{"formula": "Ge1 Mg1 O5 V1", "sg": "P-1, #2", "xc": "PBE+U", "largest spin moment on one atom [μB]": 1.030}